First-principles data

Compound & Symmetry & Case & Functional & Remark & Result \\
\hline
LiCa₇Ge₃H₃ & Pnma & missing germanium atom, site 4c at 0.39 0.25 0.42, in the growth that favours it most & r²SCAN with HSE06 band edges & further charges may be stable & formation energy in the +4 charge state with the Fermi level at the valence band maximum -0.29 eV; formation energy in the +3 charge state with the Fermi level at the valence band maximum -0.91 eV; formation energy in the +2 charge state with the Fermi level at the valence band maximum -0.83 eV; formation energy in the +1 charge state with the Fermi level at the valence band maximum 0.36 eV; formation energy in the 0 charge state with the Fermi level at the valence band maximum 1.59 eV \\
BiSc(BO₃)₂ & R3̄ & missing oxygen atom, in the growth that favours it most & r²SCAN with HSE06 band edges & further charges may be stable & formation energy in the +2 charge state with the Fermi level at the valence band maximum -2.73 eV; formation energy in the +1 charge state with the Fermi level at the valence band maximum 0.77 eV; formation energy in the 0 charge state with the Fermi level at the valence band maximum 3.72 eV \\
TiSnO₄ & I4₁md & aluminum replacing tin, in the growth that favours it most & r²SCAN with HSE06 band edges & - & formation energy in the +1 charge state with the Fermi level at the valence band maximum 1.55 eV \\
barium magnesium carbonate (BaMg(CO₃)₂) & R3̄ & hydrogen at an interstitial site, in the growth that favours it most & r²SCAN with HSE06 band edges & - & formation energy in the +1 charge state with the Fermi level at the valence band maximum -1.22 eV; formation energy in the -1 charge state with the Fermi level at the valence band maximum 4.94 eV \\
Zr3O3N2 & Cmcm & interstitial Zr, in the growth that favours it most & r²SCAN with HSE06 band edges & further charges may be stable & formation energy in the +4 charge state with the Fermi level at the valence band maximum -7.27 eV; formation energy in the +3 charge state with the Fermi level at the valence band maximum -4.73 eV; formation energy in the +2 charge state with the Fermi level at the valence band maximum -1.85 eV; formation energy in the +1 charge state with the Fermi level at the valence band maximum 1.06 eV; formation energy in the 0 charge state with the Fermi level at the valence band maximum 4.25 eV \\
zinc diselenite (ZnSe₂O₅) & Pbcn & sulfur replacing oxygen, site 4c at 0 0.43 0.25, in equilibrium with the phases into which the crystal would decompose & r²SCAN with HSE06 band edges & further charges may be stable & formation energy in the +2 charge state with the Fermi level at the valence band maximum 2.65 eV; formation energy in the 0 charge state with the Fermi level at the valence band maximum 3.87 eV \\
Bi₃SbTe₆ & R3̄m & arsenic replacing tellurium, site 6c at 0 0 0.21, in the growth that favours it most & r²SCAN+rVV10 with HSE06 band edges & - & formation energy in the +1 charge state with the Fermi level at the valence band maximum 1.46 eV; formation energy in the 0 charge state with the Fermi level at the valence band maximum 0.73 eV; formation energy in the -1 charge state with the Fermi level at the valence band maximum 0.74 eV \\
silver indium tungstate (AgInW₂O₈) & P2/c & oxygen interstitial, in the growth that favours it most & r²SCAN with HSE06 band edges & further charges may be stable & formation energy in the +2 charge state with the Fermi level at the valence band maximum 1.36 eV; formation energy in the +1 charge state with the Fermi level at the valence band maximum 2.04 eV; formation energy in the 0 charge state with the Fermi level at the valence band maximum 2.59 eV; formation energy in the -1 charge state with the Fermi level at the valence band maximum 4.67 eV; formation energy in the -2 charge state with the Fermi level at the valence band maximum 6.67 eV \\
rhombohedral samarium oxyfluoride & - & zirconium replacing samarium, in the growth that favours it most & r²SCAN with HSE06 band edges & - & formation energy in the +1 charge state with the Fermi level at the valence band maximum -3.85 eV; formation energy in the 0 charge state with the Fermi level at the valence band maximum 1.46 eV; formation energy in the -1 charge state with the Fermi level at the valence band maximum 6.96 eV \\
rhombohedral alite (tricalcium silicate) & - & hydrogen at an interstitial site, in the growth that favours it most & r²SCAN with HSE06 band edges & The perfect crystal gains by a distortion that a defect or a carrier set off in another calculation, so it is probably unstable at 0 K, and these numbers are for the undistorted form & formation energy in the +1 charge state with the Fermi level at the valence band maximum -1.37 eV; formation energy in the -1 charge state with the Fermi level at the valence band maximum 4.80 eV \\
K₃PaSn₂S₆ & C2/m & missing tin atom, in the growth that favours it most & r²SCAN+rVV10 with HSE06 band edges & - & formation energy in the 0 charge state with the Fermi level at the valence band maximum 1.33 eV; formation energy in the -2 charge state with the Fermi level at the valence band maximum 2.10 eV \\
ZnSnP₁₄ & Pnma & sulfur replacing phosphorus, site 8d at 0.14 0.05 0.12, in the growth that favours it most & r²SCAN with HSE06 band edges & - & formation energy in the +1 charge state with the Fermi level at the valence band maximum 0.03 eV; formation energy in the 0 charge state with the Fermi level at the valence band maximum 1.38 eV; formation energy in the -1 charge state with the Fermi level at the valence band maximum 2.85 eV \\
silver ditungstate (Ag₂W₂O₇) & P1̄ & oxygen interstitial, in equilibrium with the phases into which the crystal would decompose & r²SCAN with HSE06 band edges & - & formation energy in the -1 charge state with the Fermi level at the valence band maximum 3.23 eV; formation energy in the -2 charge state with the Fermi level at the valence band maximum 5.04 eV \\
3R-AgScO₂ & - & carbon replacing oxygen, in equilibrium with the phases into which the crystal would decompose & r²SCAN with HSE06 band edges & - & formation energy in the +4 charge state with the Fermi level at the valence band maximum 5.36 eV; formation energy in the +3 charge state with the Fermi level at the valence band maximum 6.38 eV; formation energy in the +1 charge state with the Fermi level at the valence band maximum 9.34 eV; formation energy in the 0 charge state with the Fermi level at the valence band maximum 10.19 eV; formation energy in the -1 charge state with the Fermi level at the valence band maximum 12.51 eV; formation energy in the -2 charge state with the Fermi level at the valence band maximum 15.28 eV \\
wurtzite gallium nitride & P6₃mc & tungsten replacing gallium, in the growth that favours it most & r²SCAN with HSE06 band edges & further charges may be stable & formation energy in the +3 charge state with the Fermi level at the valence band maximum -2.63 eV \\
delafossite copper gallium oxide & R3̄m & chlorine replacing oxygen, in the growth that favours it most & r²SCAN with HSE06 band edges & - & formation energy in the +1 charge state with the Fermi level at the valence band maximum 2.19 eV; formation energy in the 0 charge state with the Fermi level at the valence band maximum 4.57 eV; formation energy in the -1 charge state with the Fermi level at the valence band maximum 7.43 eV \\